{"formula": "amorphous InGaZnO4", "case": "C on O's site", "xc": "HSE", "remark": "this method missed its lab check; a learned potential made the glass", "SD of vertical charge transition level from E_VBM across defect sites (q: +1 → +2) [eV]": 0.41, "SD of vertical charge transition level from E_VBM across defect sites (q: 0 → +1) [eV]": 0.35, "SD of vertical charge transition level from E_VBM across defect sites (q: -1 → 0) [eV]": 0.53, "SD of vertical charge transition level from E_VBM across defect sites (q: -2 → -1) [eV]": 0.22}
{"formula": "amorphous Al0.5N0.5", "case": "Y_Al defect", "xc": "HSE", "remark": "this method missed its lab check in oxides; a learned potential made the glass; only 2 of 6 sites gave a value", "SD of vertical charge transition level from E_VBM across defect sites (q: +1 → 0) [eV]": 0.05, "SD of vertical charge transition level from E_VBM across defect sites (q: 0 → +1) [eV]": 0.17}
{"formula": "amorphous Al2O3", "case": "Os on Al's site", "xc": "HSE", "remark": "this method missed its lab check; a learned potential made the glass; often inside a band", "SD of vertical charge transition level from E_VBM across defect sites (q: +2 → +3) [eV]": 0.43, "SD of vertical charge transition level from E_VBM across defect sites (q: 0 → -1) [eV]": 0.36}
{"formula": "amorphous Ta0.2857O0.7143", "case": "Nb_Ta defect", "xc": "HSE", "remark": "this method missed its lab check; a learned potential made the glass", "SD of vertical charge transition level from E_VBM across defect sites (q: +1 → 0) [eV]": 0.11, "SD of vertical charge transition level from E_VBM across defect sites (q: -1 → 0) [eV]": 0.15, "SD of vertical charge transition level from E_VBM across defect sites (q: -2 → -1) [eV]": 0.74}
{"formula": "amorphous Hf0.3333O0.6667", "case": "Cu_i defect", "xc": "HSE", "remark": "this method missed its lab check; a learned potential made the glass; often inside a band", "SD of vertical charge transition level from E_VBM across defect sites (q: +2 → +3) [eV]": 0.15}